Computed values

sulvanite-type Cu3TaS4 (P-43m) was studied in HSE06 hybrid DFT, where its unit cell volume equals 173.7 Å³, its number of formula units Z equals 1 and its volume per atom equals 21.71 Å³.
Within MACE-MPA-0 (machine-learned potential), rhombohedral Ga$_{2}$Al$_{3}$As$_{4}$Sb (R3m) is found to have a volume of the unit cell (hexagonal axes) of 735.8 Å³ and a number of formula units Z of 3.
In5GaAs5Sb (P3m1) was studied in r2SCAN meta-GGA, where its cell volume equals 343.7 Å³ and its number of formula units Z equals 1.
ThCr2Si2-type BaPd2As2 (I4/mmm) was studied in rVV10, where its unit-cell volume (Z = 2) equals 223.1 Å³.
monoclinic Mg$_{3}$WN$_{4}$ (C2/m) was studied in r2SCAN meta-GGA, where its unit-cell volume equals 386.0 Å³ and its number of atoms in the cell equals 32.
Within r2SCAN meta-GGA, tetragonal Ta$_{5}$WMn$_{4}$ (P4/mmm) is found to have a cell volume (10 atoms) of 147.2 Å³.
rhombohedral K$_{2}$PbMnBr$_{6}$ (R$\bar{3}$) was studied in r²SCAN+U+rVV10, where its cell volume V (hexagonal axes) equals 990.9 Å³ and its number of atoms in the cell equals 30.
Within r2SCAN meta-GGA, monoclinic PbSnF$_{4}$ (P2$_{1}$) is found to have a volume of the conventional unit cell of 203.8 Å³ and a number of atoms in the cell of 12.
orthorhombic Ba$_{3}$B$_{2}$As$_{4}$ (P2$_{1}$2$_{1}$2$_{1}$) was studied in PET-OMat-S (machine-learned potential), where its volume of the conventional unit cell (36 atoms) equals 1174 Å³.
tetragonal NiTaO$_{4}$ (I4$_{1}$md) was studied in r2SCAN meta-GGA, where its conventional cell volume (24 atoms) equals 254.4 Å³.
FrLaF4 (Pnma) was studied in r2SCAN meta-GGA, where its volume of the conventional unit cell equals 449.8 Å³ and its number of formula units Z equals 4.
Within DFT-LDA, orthorhombic VOCl (Pmmn) is found to have a cell volume V (Z = 2) of 90.74 Å³ and a volume per atom of 15.12 Å³.
orthorhombic SrRhZn (Pnma) was studied in r2SCAN meta-GGA, where its unit cell volume equals 252.7 Å³ and its number of atoms in the cell equals 12.
Within DFT (PBEsol), monoclinic Na$_{2}$ScSbS$_{4}$ (P2/m) is found to have a volume of the unit cell (8 atoms) of 168.6 Å³ and a volume per atom of 21.07 Å³.
Within r2SCAN meta-GGA, CrTiTaO6 (P312) is found to have a unit cell volume of 93.42 Å³ and a number of atoms in the cell of 9.
monoclinic Ac(CN$_{2}$)I (P2$_{1}$/m) was studied in r2SCAN meta-GGA, where its volume of the unit cell equals 202.2 Å³ and its number of formula units Z equals 2.
KNiScS3 (P21/m) was studied in r2SCAN meta-GGA, where its volume of the unit cell equals 274.1 Å³ and its number of formula units Z equals 2.
Within PET-OMAD-S (machine-learned potential), rock-salt LuSe (Fm-3m) is found to have a unit cell volume of 176.3 Å³, a number of atoms in the cell of 8 and a volume per atom of 22.03 Å³.
rhombohedral Mg$_{2}$AsI (R3m) was studied in DFT-LDA, where its volume of the unit cell (hexagonal axes, Z = 3) equals 365.3 Å³ and its volume per atom equals 30.44 Å³.
Within DFT (PBE), tetragonal Cd$_{7}$Si (P4/mmm) is found to have a unit cell volume (8 atoms) of 179.1 Å³ and a volume per atom of 22.38 Å³.
Within CAM-B3LYP, In2GaAsPSb (P1) is found to have a cell volume V (6 atoms) of 164.5 Å³.
Within DFT (PBEsol), triclinic BeAl$_{2}$Te$_{3}$Se (P1) is found to have a cell volume of 186.0 Å³ and a number of formula units Z of 1.
Within PET-OMAD-S (machine-learned potential), tetragonal V$_{5}$B$_{2}$Pb (I4/mcm) is found to have a conventional cell volume of 406.3 Å³ and a number of formula units Z of 4.
Within CHGNet 0.3.0 (machine-learned potential), W3Ag (Cmmm) is found to have a cell volume V of 132.1 Å³, a number of atoms in the cell of 8 and a volume per atom of 16.52 Å³.